Our DFT code (r2SCAN) predicts that GaP with 45% GaAs, doped with 10^18 cm⁻³ Mg, grown at 1000 °C with anion share 0.77 and 10^−4 bar of hydrogen, annealed at 600 °C has a log10 p (cm^-3) of 17.92, a log10 of the solid solubility limit in atoms/cm³ of 19.64 and a supersaturation Δμ of -0.698 eV. Our DFT code (r2SCAN) gives Ge with 50% Si, doped with 10^19.35 cm⁻³ Ga, grown at 900 °C a log10 p (cm^-3) of 19.35 and a supersaturation Δμ of -0.591 eV. Our DFT code (r2SCAN) gives CuGaO2 doped to 10^18.5 cm⁻³ with magnesium and prepared at a growth temperature of 1100 °C, a copper share of 1 and an anion share of 0.65 a log10 p (cm^-3) of 20.13 and a supersaturation Δμ of -1.21 eV. HSE06 defect energies in mass action predicts that a 4H-SiC crystal grown at 1700 °C (anion share 1) with Al incorporated at 10^18.3 cm⁻³ has a log10 p (cm^-3) of 17.26, a log10 of the compensating charge density in e/cm³ of 12.62, a log10 of the solid solubility limit in atoms/cm³ of 19.65 and a supersaturation Δμ of -0.992 eV. Our DFT code (r2SCAN) gives B-doped diamond (C) grown at 1700 °C with a dopant concentration of 10^20.03 cm⁻³ a log10 p (cm^-3) of 19.64, a log10 of the solid solubility limit in atoms/cm³ of 20.28 and a supersaturation Δμ of -0.231 eV. VASP (PBEsol with hybrid band edges) gives Ga-doped Si (10^20.22 cm⁻³) grown at 900 °C a log10 p (cm^-3) of 20.21, a log10 of the solid solubility limit in atoms/cm³ of 19.47 and a supersaturation Δμ of 0.363 eV. VASP (PBEsol with hybrid band edges) gives B-doped Si (10^20 cm⁻³) grown at 1200 °C a log10 p (cm^-3) of 20.00, a log10 of the compensating charge density in e/cm³ of 13.84 and a supersaturation Δμ of 0.0277 eV. VASP (PBEsol) gives WSe2 doped to 10^20 cm⁻³ with tantalum and grown at 1050 °C with the anion chemical potential a fraction 0.3 of the way from the anion-poor to the anion-rich limit a log10 p (cm^-3) of 20.00, an acceptor ionization energy E_A of 0.0789 eV, a log10 of the solid solubility limit in atoms/cm³ of 21.18 and a supersaturation Δμ of -0.720 eV. VASP (PBEsol) predicts that GaSe, doped with 10^18 cm⁻³ Mg, grown at 600 °C with anion share 1 has a log10 p (cm^-3) of 17.81. VASP (PBEsol) predicts that CuAlS2, doped with 10^18.6 cm⁻³ Mg, grown at 450 °C with anion share 1 and copper share 0.5 has a log10 p (cm^-3) of 19.48, a log10 of the compensating charge density in e/cm³ of 16.12 and a supersaturation Δμ of -0.0192 eV. VASP (PBEsol with hybrid band edges) gives GaAs doped to 10^18.2 cm⁻³ with zinc and grown at 900 °C with the anion chemical potential a fraction 0.6 of the way from the anion-poor to the anion-rich limit a log10 p (cm^-3) of 18.16, an acceptor ionization energy E_A of 0.0223 eV, a log10 of the compensating charge density in e/cm³ of 15.52 and a supersaturation Δμ of -0.952 eV. VASP (PBEsol) gives SnSe, doped with 10^19.3 cm⁻³ Tl, grown at 490 °C with anion share 1 a log10 p (cm^-3) of 20.10, an acceptor ionization energy E_A of 0.00121 eV, a log10 of the compensating charge density in e/cm³ of 13.38 and a supersaturation Δμ of -0.524 eV. VASP (PBEsol with hybrid band edges) predicts that GaP doped to 10^19 cm⁻³ with beryllium and grown at 900 °C with the anion chemical potential a fraction 0.5 of the way from the anion-poor to the anion-rich limit has a log10 p (cm^-3) of 18.96, an acceptor ionization energy E_A of 0.0392 eV, a log10 of the compensating charge density in e/cm³ of 17.6 and a supersaturation Δμ of -0.161 eV. HSE (25% exact exchange in Si, 33% in Ge) defect energies in mass action gives Ge, doped with 10^20.11 cm⁻³ Ga, grown at 600 °C a log10 p (cm^-3) of 20.11 and a supersaturation Δμ of -0.207 eV. Our DFT code (r2SCAN) gives germanium doped with 10^20.44 gallium atoms/cm³ and 10^20 tin atoms/cm³ at a growth temperature of 900 °C a log10 p (cm^-3) of 20.44 and an acceptor ionization energy E_A of 0.00847 eV. Our DFT code (r2SCAN) predicts that GaAs doped to 10^18.8 cm⁻³ with beryllium and grown at 600 °C with the anion chemical potential a fraction 0.6 of the way from the anion-poor to the anion-rich limit has a log10 p (cm^-3) of 18.80, a log10 of the solid solubility limit in atoms/cm³ of 20.48 and a supersaturation Δμ of -0.676 eV.